With HSE06, we obtain for Hg₂CdSe₂S (space group Cmc2₁, no. 36) a calculated direct band gap of 0.62 eV, a calculated E_g^SOC of 0.54 eV and a calculated direct gap E_g,dir with spin-orbit coupling included of 0.54 eV.
Calculations on Nb3MoRu2 (space group P4/mmm) (-0.75% uniaxial strain along [001]) with MS0 yield an optical reflectance for 589 nm light of 63.28 %, a n(589 nm) of 4.389, a k at 589 nm of 4.332, a n(193 nm) of 0.987 and a k at 193 nm of 3.170.
With HSE06, we obtain for RbCeHgTe₃ (space group Cmcm, no. 63) a calculated direct band gap of 1.79 eV.
With a dielectric-dependent hybrid+SOC, we obtain for a Ca₀.₅Sr₀.₅SnO₃/YScO₃ heterostructure grown on SrTiO₃(001) (remark: this method failed a lab check: barrier for electrons) a CBO (YScO3 − Ca0.5Sr0.5SnO3) of 2.738 eV.
With r²SCAN, we obtain for Ac2MgMnS6 (space group P21/c) an E_hull of 52 meV atom⁻¹, a cohesive energy E_c of 4.78 eV/atom, a ρ of 5.43 g/cm3 and a spin-orbit-corrected formation energy per atom of -1.809 eV/atom.
With HISS, we obtain for Y₃ZnN (space group Pm3̄m, no. 221) a calculated energy band gap of 0.00 eV.
Calculations on Ti3IrO (space group Cmcm) with r²SCAN yield an electronic density of states near the Fermi level (within about 0.4 eV) of 0.631 states/eV per atom.
Calculations on Y on the Hf site next to Al on the Zr site in ordered Hf₀.₅Zr₀.₅O₂ (space group Pc, no. 7) (alloy with ordered site occupancy) with PBE0 (remark: the host may rearrange around Al_Zr–Y_Hf(+1)) yield a (0/+1) defect level above the top of the valence band of 0.91 eV.